| formula | symmetry | method | result |
|---|---|---|---|
| Ta | No. 225 | PBE | unit cell volume 74.95 Å³; number of atoms in the cell 4 |
| PdNiSi2 | No. 11 | PBEsol | unit cell volume (Z = 2) 105.9 Å³; volume per atom 13.23 Å³ |
| Sc3Rh2 | No. 164 | PBEsol | unit cell volume 95.02 Å³; number of formula units Z 1 |
| Cs2Rb2OAt2 | No. 139 | HSE06 | unit cell volume 645.2 Å³; number of formula units Z 2 |
| rock-salt YbO | - | PBE | unit cell volume (Z = 4) 111.8 Å³ |
| Mn2(BO3)(CO3) | No. 2 | r²SCAN | unit cell volume 192.0 Å³; number of formula units Z 2; volume per atom 9.600 Å³ |
| K3AuC4N4 | No. 161 | PBEsol | unit cell volume (hexagonal axes, 72 atoms) 1440 Å³ |
| SrPb2TeSe2 | No. 44 | PET-MAD-S 1.6 (machine-learned potential) | unit cell volume (12 atoms) 383.2 Å³ |
| α-CuAlBr4 | - | PBEsol | unit cell volume 342.0 Å³; number of formula units Z 2 |
| Ni3Sn | No. 59 | r²SCAN | unit cell volume (Z = 2) 100.5 Å³ |
| VNbS2Se2 | No. 156 | PBE+D3(BJ) | unit cell volume 113.7 Å³; number of formula units Z 1 |
| Cs2RbI3 | No. 164 | r2SCAN+rVV10 | unit cell volume (Z = 1) 322.7 Å³ |